Calculated properties

[r²SCAN+U+rVV10] KSn₂VCl₈ (P1̄): mean K Bader volume = 22.2 Å3, mean Sn Bader volume = 24.1 Å3, mean V Bader volume = 9.4 Å3, mean Cl Bader volume = 29.9 Å3